r2SCAN+D3(BJ) predicts that ordered Sc0.8Ga0.2N [R-3m] has a cell volume (hexagonal axes) of 325.3 Å³, a number of atoms in the cell of 30 and a volume per atom of 10.84 Å³.
PET-OMat-S (machine-learned potential) gives InBN2 [P-4m2] a cell volume of 40.81 Å³ and a number of formula units Z of 1.
HSE06 predicts that RhRu5 [Cmmm] has a cell volume of 159.4 Å³ and a number of atoms in the cell of 12.
PBE predicts that ordered Ga0.5Al0.5As0.5Sb0.5 [P3m1] has a cell volume (4 atoms) of 106.7 Å³.
r2SCAN predicts that Al2GaSb3 [Imm2] has a cell volume (12 atoms) of 351.2 Å³.
r2SCAN+rVV10 predicts that C20H34N4O4S2 [P-1] has a cell volume of 558.1 Å³ and a number of formula units Z of 1.
PBEsol gives ZrYP2 [R-3m] a cell volume (hexagonal axes, 12 atoms) of 236.4 Å³.
PBEsol predicts that Pd2SmCaAs2 [P-3m1] has a cell volume of 124.5 Å³ and a number of formula units Z of 1.
WC predicts that CdPbS2 [Pmn2_1] has a cell volume of 188.4 Å³, a number of atoms in the cell of 8 and a volume per atom of 23.55 Å³.
r2SCAN predicts that Au9Pt2Ni [C2/m] has a cell volume of 398.0 Å³, a number of formula units Z of 2 and a volume per atom of 16.58 Å³.
r2SCAN+rVV10 predicts that IrV2O7 [Pa-3] has a cell volume (Z = 4) of 622.4 Å³.
r2SCAN predicts that Ir2RhVTaMgSb3 [Cm] has a cell volume (18 atoms) of 348.3 Å³.